DFT results

[r2SCAN meta-GGA] RhCuGa2 (001) (Cmme, No. 67), terminated by a half-occupied layer of Ga over Rh: surface energy = 1.71 J/m²
[r2SCAN meta-GGA] BaW6Br3Cl11 (P1), (112) surface: surface energy = 0.19 J/m²
[r2SCAN meta-GGA] Ga2Nb3O8 (010) (Cm, No. 8): surface energy = 0.99 J/m²
[r2SCAN meta-GGA] Ba3Si4H2 (110) (C2/c, No. 15): surface energy = 0.33 J/m²
[r2SCAN meta-GGA] Y2HfIr3 (100) (P4/mmm, No. 123), terminated by a half-occupied layer of Ir over Y2Hf: surface energy = 1.87 J/m²
[GGA-PBEsol] Ga2STe2 (100) (Imm2, No. 44), 10.3 Å thick film: surface energy = 0.39 J/m²
[DFT-LDA] CsFeGaF6 (P312), (11-20) surface, 8.1 Å film (remark: doubtful: it includes the strain energy of another functional's geometry): surface energy = 0.56 J/m²
[r2SCAN meta-GGA] Ba15ZnO4F24 (10-1) (Cm, No. 8): surface energy = 0.38 J/m²